| Crystal | Symmetry | Case | Theory | Remark | Result |
|---|---|---|---|---|---|
| KLiPbF<sub>4</sub> | P2<sub>1</sub>/m, monoclinic | - | r2SCAN | - | energy offset between the first and second valence bands 0.00 eV |
| L12 MgAg<sub>3</sub> | - | - | r2SCAN | - | median phonon energy weighted by contribution to the resistivity at 77 K 10 meV |
| ScCuAu4Al2 | R-3m | - | r2SCAN | - | shear elastic modulus 30.8 GPa; elastic modulus (E) 84.7 GPa; Poisson's coefficient ν 0.38; crystal density 11.8 g/cm³; hydrostatic bulk modulus 101 GPa; A^U 3.1 |
| BaZnInSn<sub>2</sub> | I-4m2, tetragonal | - | r2SCAN | - | per-atom electron population of the occupied Ba(5p) states 6.0; barycentre of the filled part of the Ba 5p band referenced to the Fermi energy -14.69 eV; per-atom electron population of the occupied Zn(3d) states 10; barycentre of the filled part of the Zn 3d band referenced to the Fermi energy -7.65 eV; per-atom electron population of the occupied In(5s) states 1.3; barycentre of the filled part of the In 5s band referenced to the Fermi energy -5.95 eV |
| Pd<sub>3</sub>Zn<sub>10</sub> | Cm, monoclinic | - | r2SCAN | - | computed energy band gap 0.00 eV |
| Nb<sub>3</sub>Mo<sub>2</sub>C | P2<sub>1</sub>/m, monoclinic | - | r2SCAN | - | formation energy -0.30 eV atom⁻¹ |
| Ti<sub>3</sub>Mn<sub>2</sub>Pt | P4/mmm, tetragonal | - | PBEsol with spin–orbit coupling | - | median phonon energy weighted by contribution to the resistivity at 77 K 12 meV |
| BaInGeF | P4/nmm, tetragonal | CB electrons | r2SCAN with spin–orbit coupling | The undoped crystal's own electrons and holes change the coefficient by 10 μV/K or more up to 10²⁰ per cm³ at 300 K, up to 10²⁰ at 600 K and up to 10²¹ at 900 K, and the second set's often at heavier doping and lower temperature too. Those values, of which some even have their sign reversed, hang on the overlap, and on giving electrons and holes the same relaxation time. r2SCAN can close a real gap. HSE06 gives these bands no gap | Seebeck coefficient at 600 K and a carrier concentration of 1e+18 cm⁻³ 7 μV/K; Seebeck coefficient at 600 K and a carrier concentration of 1e+19 cm⁻³ 7 μV/K |
| TiNi<sub>7</sub> | P-6m2, hexagonal | - | r2SCAN | - | average volume per atom 11.0 Å^3/atom |
| Rh<sub>2</sub>CuZn<sub>3</sub> | Cmmm, orthorhombic | - | r2SCAN | - | first-neighbor distance r(Rh–Zn) 2.51 Å; first-neighbor distance r(Cu–Zn) 2.57 Å |
| copper disulfide contact to O-terminated diamond(110) | - | - | r2SCAN with HSE06 band edges | this method failed its lab check | n-SBH 1.99 eV; p-SBH 3.31 eV |
| Sc<sub>6</sub>RhIn<sub>2</sub> | P-62m, hexagonal | - | r2SCAN | - | total magnetic moment per atom 0.28 Bohr magnetons per atom |
| ordered KSn<sub>2</sub>Se<sub>0.5</sub>S<sub>3.5</sub> | P1, triclinic | (010)-plane biaxial strain: +1% | PBEsol | - | computed energy band gap 1.55 eV |
| LiNiO<sub>2</sub> | C2/m, monoclinic | - | r2SCAN | the magnetic order is undecided | total magnetic moment per atom 0.00 Bohr magnetons per atom |
| YSc2Al2N5 | R3m | - | r2SCAN | - | crystal density 4.663 g/cm³; average nearest-neighbor distance 2.179 Å; a-axis length 3.132 Å; unit-cell parameter c 38.09 Å; average of the 6 shortest interatomic distances from the Al site 2.127 Å |
| RbSrSbCl<sub>6</sub> | P312, trigonal | - | r2SCAN shifted to the HSE06 gap with spin–orbit coupling | - | n<sub>∞</sub> 1.79; high-frequency relative permittivity 3.20; index of refraction n for 589 nm light 1.85; birefringence in the long-wavelength limit 0.022; double refraction for 589 nm light 0.026; constringence 18 |
| C6H10EuN3O11P2 | C2/c | - | r2SCAN+rVV10 | - | C46 -0.8 GPa |
| YSc5Se6 | C2/m | - | r2SCAN | - | average net Bader charge per Y atom 1.69 e; average net Bader charge per Sc atom 1.57 e; average net Bader charge per Se atom -1.59 e |
| bismuth oxyfluoride (001) with an AlInN<sub>2</sub>(010) [wurtzite (10-10)] overlayer | - | - | r2SCAN+rVV10 | - | work of separation W<sub>sep</sub> 0.827 J/m^2; shortest film–substrate distance 2.29 Å; dipole-induced potential shift at the interface 0.798 eV |
| tungsten diselenide (0001) with an yttrium borate (100) overlayer | - | - | r2SCAN+rVV10 | - | work of separation W<sub>sep</sub> 0.444 J/m^2; shortest film–substrate distance 2.93 Å; dipole-induced potential shift at the interface 0.146 eV |
| wurtzite ZnO | - | complex of a Si dopant on a Zn site and a F dopant on an O site | HSE06 | - | E<sub>bind</sub> for Fermi energy at the valence band edge (energy released on pairing) -1.40 eV; E<sub>bind</sub> for Fermi energy at mid-gap (energy released on pairing) -1.40 eV; E<sub>bind</sub> for Fermi energy at the conduction band edge (energy released on pairing) -1.40 eV; E<sub>bind</sub> for neutral pair from neutral constituents (energy released on pairing) -1.40 eV |
| silver subfluoride (01-11) with a V<sub>2</sub>GaC(10-10) overlayer | - | - | r2SCAN+rVV10 | - | work of separation W<sub>sep</sub> 1.70 J/m^2; shortest film–substrate distance 1.89 Å; contact potential across the interface -0.325 eV |
| NbTe<sub>2</sub>Cl<sub>2</sub> | C2/m, monoclinic | - | HSE06+D3(BJ) | - | computed minimum direct band gap 0.671 eV |
| C8H10Cl2N6Zn | C2/c | - | r2SCAN+rVV10 shifted to the HSE06 gap | - | n<sub>∞</sub> 1.80; high-frequency relative permittivity 3.25; index of refraction n for 589 nm light 1.88; birefringence in the long-wavelength limit 0.216; double refraction for 589 nm light 0.280; constringence 12 |
| Cu<sub>2</sub>HgSiS<sub>4</sub> | I-42m, tetragonal | - | r2SCANh | - | average volume per atom 19.2 Å^3/atom |
| Y<sub>4</sub>NiRh | C2/c, monoclinic | - | r2SCAN | - | average net Bader charge per Y atom 1.23 e; average net Bader charge per Ni atom -2.12 e; average net Bader charge per Rh atom -2.80 e |
| MnPtTe | R3m | -1.5% uniaxial strain along [1-100], other dimensions held | HSE06 | - | computed energy band gap 0.00 eV |
| MgIn<sub>2</sub>S<sub>4</sub> | Fd-3m, cubic | - | r2SCAN | - | formation energy -1.05 eV atom⁻¹ |
| α-PbO2-type MgF<sub>2</sub> | - | T = 600 K | r2SCAN | - | κ<sub>L</sub> 6.8 W m-1 K-1; lattice thermal conductivity without isotope scattering 6.9 W m-1 K-1; κ<sub>lat</sub> (grain size 100 nm) 6.0 W m-1 K-1; lattice thermal diffusivity (D<sub>lat</sub>) 1.9 mm²/s; isochoric heat capacity per unit volume 3.66 MJ/(m³ K); anharmonic phonon linewidth as a percentage of phonon frequency (weighted by heat capacity) 2.9 |
| amorphous Si70Ge16B14 oxide | - | - | r2SCAN | a learned potential made the glass | low-frequency dielectric constant 4.061 |
| keutschite (AgCu<sub>2</sub>AsS<sub>4</sub>) | - | vacancy on the Ag sublattice | r2SCAN with HSE06 band edges | - | ε(0/1-) − E<sub>v</sub> 0.04 eV; E<sub>c</sub> − ε(0/1-) 1.16 eV |
| Zn<sub>4</sub>P<sub>6</sub>ON<sub>12</sub> | I-43m, cubic | O self-interstitial, chemical potentials set by the host's decomposition products | r2SCAN with HSE06 band edges | - | defect formation energy at the valence band maximum (q = 0) 3.84 eV; defect formation energy at the valence band maximum (q = -1) 6.66 eV; defect formation energy at the valence band maximum (q = -2) 9.78 eV |